| formula | space group | system | functional | remark | result |
|---|---|---|---|---|---|
| As4CdGe2Mg | I-4 | - | r2SCAN+rVV10 | - | percent change of axes for 1 percent of volume (a) 0.29; percent change of axes for 1 percent of volume (c) 0.42 |
| Er2Ti2O7 | Fd-3m | - | HSE06 | 4f levels left out | calculated least direct gap 4.54 eV |
| AsIn3P2 | Cc | - | r2SCAN+rVV10 | - | bulk modulus 67 GPa |
| rubidium terbium zinc telluride RbTbZnTe3 | Cmcm | at 300 K | r2SCAN+rVV10 | - | lattice thermal conductivity 1.1 W/(m K); isotopically pure lattice thermal conductivity 1.1 W/(m K); lattice thermal conductivity in 100 nm grains 0.91 W/(m K); lattice thermal diffusivity 0.93 mm²/s; isochoric heat capacity 1.20 MJ/(m³ K); heat capacity weighted anharmonic linewidth percent of frequency 2.4 |
| Sr2HfPbO6 | P21/c | (010) surface, 5.9 Å film | HISS | - | calculated smallest direct gap 4.249 eV |
| INaNiO6 | P312 | - | r2SCAN+U | - | density 4.62 g/cm³ |
| Bi4O4Se3 | Amm2 | -1.2% biaxial strain in the (010) plane | PBEsol | - | energy relative to the unstrained cell 2.122 meV/atom; mean in-plane stress, positive in tension -1.482 GPa |
| calcium silver silicide Ca3Ag4Si4 | Immm | - | r2SCAN | - | width of hyperbolic range 0.00 eV; mean interband ε2 from 800 to 2500 nm 22 |
| ZnVSF5 | P-1 | - | r2SCAN | - | formation energy -2.50 eV/atom |
| InxGa1−xAs (x = 0.4375)/InxAl1−xAs (x = 0.25) interface (substrate: InP(001)) | - | - | HSE06 + SOC | - | electron barrier from the first layer into the second 0.782 eV; hole barrier from the first layer into the second 0.344 eV; calculated first layer's gap 0.627 eV; calculated second layer's gap 1.753 eV |
| orthorhombic SnWO4 (010) with a tetragonal TiSb2 (110) overlayer | - | - | r2SCAN+rVV10 | - | shortest distance across 2.89 Å; interface dipole 0.17 eV |
| La2Mg16Ru | R3m | - | r2SCAN | - | mean Bader basin volume (La) 30.0 Å³; mean Bader basin volume (Mg) 14.6 Å³; mean Bader basin volume (Ru) 46.7 Å³ |